Simulation summary

Formula  Symmetry  Functional  Frequency of the most intense Raman mode above 50 cm⁻¹ [cm-1]  Scattering efficiency S of the strongest band at Raman shifts above 50 cm⁻¹ [10⁻⁹ per cm and steradian]  Raman efficiency summed over all non-longitudinal modes above 50 cm⁻¹ [10⁻⁹ per cm and steradian]  Fraction of the total integrated Raman intensity in the strongest peak [%]  Highest Γ-point phonon frequency without LO–TO splitting [cm-1]
BiCoTeO₆  P3̄1c  r²SCAN  700  1176.6  2112.8  56  711